First-principles data

Within r²SCAN, hexagonal Ti2CSe [P63/mmc, hexagonal] is found to have a stiffness coefficient c11 of 321 GPa, a stiffness coefficient c12 of 95.0 GPa, a stiffness coefficient c13 of 94.5 GPa, a stiffness coefficient c33 of 339 GPa and a stiffness coefficient c44 of 141 GPa.
La2Pt5B [I4mm] was studied in r²SCAN, where its stiffness coefficient c11 equals 222 GPa, its stiffness coefficient c12 equals 98.0 GPa, its stiffness coefficient c13 equals 113 GPa, its stiffness coefficient c33 equals 198 GPa, its stiffness coefficient c44 equals 23.0 GPa and its stiffness coefficient c66 equals 41.6 GPa.
Within r²SCAN+rVV10, rocksalt neodymium monobismuthide is found to have a stiffness coefficient c11 of 144 GPa, a stiffness coefficient c12 of 13.9 GPa and a stiffness coefficient c44 of 21.6 GPa.
orthorhombic NbSr5N4F2 [Amm2, orthorhombic] was studied in r²SCAN, where its stiffness coefficient c44 equals 18.0 GPa, its stiffness coefficient c55 equals 25.5 GPa and its stiffness coefficient c66 equals 30.6 GPa.
HfCuB [Cmcm] was studied in r²SCAN, where its stiffness coefficient c11 equals 303 GPa, its stiffness coefficient c12 equals 122 GPa, its stiffness coefficient c13 equals 122 GPa, its stiffness coefficient c22 equals 327 GPa, its stiffness coefficient c23 equals 90.9 GPa and its stiffness coefficient c33 equals 383 GPa.
cubic TaMgSrBaO6 [F-43m, cubic] was studied in r²SCAN, where its stiffness coefficient c11 equals 227 GPa, its stiffness coefficient c12 equals 84.9 GPa and its stiffness coefficient c44 equals 72.4 GPa.
Cr2FePd9 [P4/mmm] was studied in r²SCAN, where its stiffness coefficient c11 equals 216 GPa, its stiffness coefficient c12 equals 150 GPa, its stiffness coefficient c13 equals 151 GPa, its stiffness coefficient c33 equals 216 GPa, its stiffness coefficient c44 equals 92.3 GPa and its stiffness coefficient c66 equals 92.4 GPa.
Within r²SCAN, rhombohedral InAg2RhLa4 [R-3m, rhombohedral] is found to have a stiffness coefficient c11 of 65.7 GPa, a stiffness coefficient c12 of 64.3 GPa, a stiffness coefficient c13 of 44.4 GPa, a stiffness coefficient c33 of 109 GPa, a stiffness coefficient c44 of 20.3 GPa and a stiffness coefficient c14 of 1.7 GPa.
Within r²SCAN, monoclinic Ta2LaO6 [C2/m, monoclinic] is found to have a stiffness coefficient c11 of 182 GPa, a stiffness coefficient c12 of 56.4 GPa, a stiffness coefficient c13 of 102 GPa, a stiffness coefficient c22 of 444 GPa, a stiffness coefficient c23 of 84.5 GPa and a stiffness coefficient c33 of 242 GPa.
Within r²SCAN, orthorhombic IrMn3V4 [Pmmm, orthorhombic] is found to have a stiffness coefficient c11 of 247 GPa, a stiffness coefficient c12 of 78.9 GPa, a stiffness coefficient c13 of 61.9 GPa, a stiffness coefficient c22 of 265 GPa, a stiffness coefficient c23 of 46.1 GPa and a stiffness coefficient c33 of 250 GPa.
Within r²SCAN, tetragonal Mn3B [I-4, tetragonal] is found to have a stiffness coefficient c16 of 23.4 GPa.
monoclinic SnLa4Te2Se [P2/m, monoclinic] was studied in r²SCAN+rVV10, where its stiffness coefficient c11 equals 99.2 GPa, its stiffness coefficient c12 equals 30.8 GPa, its stiffness coefficient c13 equals 46.8 GPa, its stiffness coefficient c22 equals 101 GPa, its stiffness coefficient c23 equals 47.4 GPa and its stiffness coefficient c33 equals 84.2 GPa.
tetragonal IrMoV14 [P4/mmm, tetragonal] was studied in r²SCAN, where its stiffness coefficient c11 equals 313 GPa, its stiffness coefficient c12 equals 143 GPa, its stiffness coefficient c13 equals 148 GPa and its stiffness coefficient c33 equals 304 GPa.
Within r²SCAN+rVV10 and r²SCAN, orthorhombic PNF2 [Cmc21, orthorhombic] is found to have a stiffness coefficient c11 of 30.7 GPa, a stiffness coefficient c12 of 3.0 GPa, a stiffness coefficient c13 of 8.8 GPa, a stiffness coefficient c22 of 28.5 GPa, a stiffness coefficient c23 of 11.4 GPa and a stiffness coefficient c33 of 75.0 GPa.
Within r²SCAN+U, triclinic V5FeO12 [P1, triclinic] is found to have a stiffness coefficient c44 of 26.7 GPa, a stiffness coefficient c55 of 34.8 GPa, a stiffness coefficient c66 of 34.8 GPa, a stiffness coefficient c14 of 1.2 GPa, a stiffness coefficient c15 of -0.2 GPa and a stiffness coefficient c16 of -0.7 GPa.
monoclinic Ag4Rb2S3 [C2/m, monoclinic] was studied in r²SCAN, where its stiffness coefficient c11 equals 50.3 GPa, its stiffness coefficient c12 equals 26.7 GPa, its stiffness coefficient c13 equals 25.4 GPa, its stiffness coefficient c22 equals 70.1 GPa, its stiffness coefficient c23 equals 23.3 GPa and its stiffness coefficient c33 equals 57.9 GPa.